Calculated properties

At the r²SCAN level, HfPtCu (P4/nmm) shows a conventional cell volume of 99.48 Å³ and a number of atoms in the cell of 6.

At the r²SCAN level, TiSn<sub>2</sub> (Fddd) shows a conventional cell volume of 1077 Å³ and a number of formula units Z of 16.

According to r²SCAN, TaMo<sub>5</sub> (P2/m) has a conventional cell volume (6 atoms) of 95.87 Å³.

At the r²SCAN level, LaCu<sub>2</sub>SnGe (I4mm) shows a conventional cell volume (Z = 2) of 198.8 Å³ and a volume per atom of 19.88 Å³.

At the r²SCAN level, CaCoF<sub>4</sub> (I4<sub>1</sub>/a) shows a conventional cell volume (Z = 4) of 300.4 Å³.

According to r²SCAN, Ga<sub>7</sub>N<sub>6</sub> (P3m1) has a conventional cell volume of 157.3 Å³ and a number of atoms in the cell of 13.

According to r2SCAN+rVV10, CaPb<sub>2</sub>Sb<sub>2</sub> (R-3m) has a conventional cell volume (hexagonal axes) of 490.9 Å³ and a number of formula units Z of 3.

According to r²SCAN, Hf<sub>4</sub>Ta<sub>2</sub>C<sub>5</sub> (C2/m) has a conventional cell volume (22 atoms) of 286.4 Å³.

According to GGA-PBEsol, ZrSi2N4 (R3m) has a conventional cell volume (hexagonal axes, Z = 6) of 435.4 Å³.

At the SevenNet-0+D3(BJ) (machine-learned potential) level, alpha-PbO2-type germania shows a conventional cell volume (12 atoms) of 112.2 Å³.

At the PET-OMAD-S (machine-learned potential) level, Cd<sub>5</sub>STe<sub>4</sub> (R3m) shows a conventional cell volume (hexagonal axes) of 966.4 Å³ and a number of atoms in the cell of 30.

At the GGA-PBE level, Hf4As2O4BrCl (P1) shows a conventional cell volume (12 atoms) of 197.8 Å³.

At the r²SCAN level, VMo (Pm-3m) shows a conventional cell volume (2 atoms) of 28.56 Å³ and a volume per atom of 14.28 Å³.

According to r²SCAN, antiperovskite Ni<sub>3</sub>ZnN has a conventional cell volume of 51.65 Å³ and a number of formula units Z of 1.

At the r²SCAN level, HfZrSn (P-62m) shows a conventional cell volume (Z = 3) of 203.2 Å³ and a volume per atom of 22.58 Å³.

According to GGA-PBE, TiV<sub>2</sub>B (Cmcm) has a conventional cell volume (16 atoms) of 193.8 Å³.

According to HISS+SOC, polonium dioxide (Fm-3m) has a conventional cell volume (Z = 4) of 158.2 Å³ and a volume per atom of 13.18 Å³.

According to r2SCAN+U, CsCr(SO<sub>4</sub>)<sub>2</sub> (C2/m) has a conventional cell volume of 362.2 Å³ and a number of formula units Z of 2.

At the GFN1-xTB (tight binding) level, B<sub>2</sub>AsN (P-4m2) shows a conventional cell volume (Z = 1) of 38.25 Å³.

According to GGA-PBEsol, SnNi3S4 (P-43m) has a conventional cell volume (Z = 1) of 131.1 Å³.

At the r²SCAN level, SrPd<sub>2</sub>Si<sub>2</sub> (I4/mmm) shows a conventional cell volume (10 atoms) of 185.1 Å³ and a volume per atom of 18.51 Å³.

At the GGA-PBEsol level, TiV<sub>2</sub>C (Cmcm) shows a conventional cell volume of 179.2 Å³ and a number of formula units Z of 4.

At the rSCAN level, bcc tin shows a conventional cell volume (2 atoms) of 53.65 Å³ and a volume per atom of 26.82 Å³.

According to non-SCC DFTB (tight binding), alpha-cristobalite silicon dioxide (P4<sub>1</sub>2<sub>1</sub>2) has a conventional cell volume (12 atoms) of 162.2 Å³.